Computed values

r2SCAN+D3(BJ) predicts that a nanosheet of HfSSe (parallel-stacked bilayer, Se on top of Hf) has a calculated smallest direct gap of 1.881 eV.

GW (G₀W₀@r2SCAN) predicts that Sr2In2S5 in Ima2 has a calculated smallest direct gap of 1.609 eV.

B1WC predicts that Cs2CaCd2S4 in C2/m (cell parameters taken from Cs2CaCd2Se4) has a calculated smallest direct gap of 2.778 eV.

As measured, unstrained InP (sphalerite, F-43m) has a band gap of 1.35 eV (at Γ). MGGAC gives ZB InP (+2% biaxial strain in (110), no Poisson relaxation) a calculated smallest direct gap of 1.461 eV.

MN15-L predicts that Mg2AgGaTe4 in I-42m has a calculated smallest direct gap of 1.896 eV.

LDA (VWN)+SOC predicts that Pb2TeI2 in R-3m has a calculated smallest direct gap of 0.813 eV.

mBJ predicts that Al2PAsO8 in Cmmm (+3.6% [001]/[100] shear strain) has a calculated smallest direct gap of 3.907 eV.

HLE17 predicts that InGaPAs in P3m1 (on the lattice of InAlPAs) has a calculated smallest direct gap of 0.528 eV.

HSE06+D3 predicts that ordered Bi2Se1.5Te1.5 in R3m (uniaxial strain ε = +2.4% along [11-20]) has a calculated smallest direct gap of 0.566 eV, an energy relative to the unstrained cell of 3.398 meV/atom and a uniaxial stress, positive in tension of 1.431 GPa.

HSE06 hybrid DFT predicts that ScAl5N6 in P-4m2 has a calculated smallest direct gap of 3.976 eV.

HSE06 hybrid DFT predicts that ordered Cd0.4Hg0.6S0.6Se0.4 in Imm2 (-1.2% equibiaxial strain in (001)) has a calculated smallest direct gap of 0.706 eV, an energy relative to the unstrained cell of 1.192 meV/atom and a mean in-plane stress, positive in tension of -0.589 GPa.

RS-DDH gives SrMgO4 in C2 (+0.5% biaxial strain in the (100) plane) a calculated smallest direct gap of 6.542 eV and a median energy of the optical transitions of 13.11 eV.

B3LYP gives SrO2 in Cmcm (-2% uniaxial strain along [100]) a calculated smallest direct gap of 5.068 eV.

AM05 gives Cd2SrWO6 in C2/m a calculated smallest direct gap of 1.943 eV.

rVV10 gives C16H8Se3 in P212121 a calculated smallest direct gap of 2.584 eV.

HSE06 hybrid DFT gives SrAg2SiTe3Se in P1 a calculated smallest direct gap of 0.730 eV and a hole mass (harmonic mean over directions) of 0.294 m_e.